[hybrid DFT (HSE06)] ilmenite-type TlSbO3 (R-3): calculated least direct gap = 3.51 eV, calculated band gap with spin-orbit coupling = 3.19 eV, calculated least direct gap with spin-orbit coupling = 3.40 eV